Simulation summary

## Pt3Cu2 in R-3m
r2SCAN+D3(BJ) results
unit cell volume (hexagonal axes, 15 atoms): 206.1 Å³
volume per atom: 13.74 Å³

## HgIn4P4Se in R3m
DFT-HSE06 results
unit cell volume (hexagonal axes): 790.0 Å³
number of formula units Z: 3

## Rb2PdAgF6 in Fm-3m
r2SCAN+rVV10 results
unit cell volume: 640.0 Å³
number of formula units Z: 4
volume per atom: 16.00 Å³

## ordered CoPSe0.75S0.25 in R3
LDA+U results
unit cell volume (hexagonal axes, 36 atoms): 484.2 Å³

## ordered ZrSi0.5Ge0.5O4 in I-4m2
rigid-ion Morse (force field) results
unit cell volume: 272.9 Å³
number of atoms in the cell: 24

## LuScCu2O2Te2 in P4mm
SevenNet-l3i5 (machine-learned potential) results
unit cell volume: 143.1 Å³
number of atoms in the cell: 8

## Na2AgAuTe2 in P-6m2
DFT (LDA) results
unit cell volume: 147.2 Å³
number of atoms in the cell: 6

## InB3N2Sb2 in P-4m2
DFT-r2SCAN results
unit cell volume (8 atoms): 113.8 Å³
volume per atom: 14.22 Å³

## CsTl2CuCl5 in I4/mcm
r2SCAN+rVV10 results
unit cell volume: 1020 Å³
number of formula units Z: 4
volume per atom: 28.32 Å³

## Ca3Al2O6 (C3A) in R-3
DFT-HSE06 results
unit cell volume (hexagonal axes): 1361 Å³
number of atoms in the cell: 99

## Mg3RuO5 in Cmme
r2SCAN+U results
unit cell volume (144 atoms): 1519 Å³
volume per atom: 10.55 Å³

## CrNbC2 in P4/mmm
DFT-PBEsol results
unit cell volume (Z = 1): 39.77 Å³
volume per atom: 9.941 Å³

## LiAt (lithium astatide) in F-43m
LAK results
unit cell volume: 298.4 Å³
number of atoms in the cell: 8

## CuZn6 in Fm-3m
vdW-DF-cx results
unit cell volume: 409.8 Å³
number of atoms in the cell: 28
volume per atom: 14.64 Å³

## GaSb3STe5 in R3m
rVV10 results
unit cell volume (hexagonal axes, Z = 3): 929.6 Å³

## AgMn2FeTe4 in P2221
DFT-r2SCAN results
unit cell volume: 486.7 Å³
number of formula units Z: 2